Computed values

According to r²SCAN, Ga₄Pt₂CaBa (Amm2, orthorhombic) has an energy above hull of 54 meV/atom, a cohesive energy of 4.13 eV/atom, a states at Fermi level of 0.43 per eV per atom, an unenhanced Sommerfeld coefficient of 8.08 mJ/(mol K²), a density of 8.02 g/cm³ and a formation energy with spin-orbit coupling of -0.763 eV/atom. According to r²SCAN, V6IrSn (Pm-3) has an energy above hull of 68 meV/atom, a cohesive energy of 5.09 eV/atom, a states at Fermi level of 0.90 per eV per atom, an unenhanced Sommerfeld coefficient of 17.04 mJ/(mol K²), a density of 9.02 g/cm³ and a formation energy with spin-orbit coupling of -0.293 eV/atom. At the r²SCAN level, Au₅Li₃ (Cmmm, orthorhombic) shows an energy above hull of 0.0 meV/atom, a cohesive energy of 3.19 eV/atom, a states at Fermi level of 0.23 per eV per atom, an unenhanced Sommerfeld coefficient of 4.32 mJ/(mol K²), a density of 13.32 g/cm³ and a formation energy with spin-orbit coupling of -0.458 eV/atom. According to r²SCAN, V₆O₁₃ (Fmmm, orthorhombic) has an energy above hull of 11 meV/atom, a cohesive energy of 6.00 eV/atom, a states at Fermi level of 0.28 per eV per atom, an unenhanced Sommerfeld coefficient of 12.3 mJ/(mol K²) and a density of 3.97 g/cm³. In experiments on V6O13 (C2/m), the density is 3.91 g/cm³. At the r²SCAN+U level, CrMn₂O₄ (C2/c, monoclinic) shows a vibrational entropy (50 K) of 4.2 J/(mol K), a vibrational entropy (100 K) of 22.4 J/(mol K), a vibrational entropy (200 K) of 71.4 J/(mol K), a vibrational entropy (298 K) of 118.3 J/(mol K), a vibrational entropy (600 K) of 222.6 J/(mol K) and a vibrational entropy (1000 K) of 307.3 J/(mol K). At the r²SCAN level, Zn₅PdRh₂Mg₂ (P4/mbm, tetragonal) shows an energy above hull of 75 meV/atom, a cohesive energy of 2.97 eV/atom, a states at Fermi level of 0.38 per eV per atom, an unenhanced Sommerfeld coefficient of 8.9 mJ/(mol K²) and a density of 7.40 g/cm³. According to PBEsol+DMFT, CrAs₂ (C2/m, monoclinic) has an electronic heat capacity coefficient γ of 4.260 mJ/(mol K²). According to PBEsol+DMFT, RuTa₂ (P3̄m1, trigonal) has an electronic heat capacity coefficient γ of 2.850 mJ/(mol K²).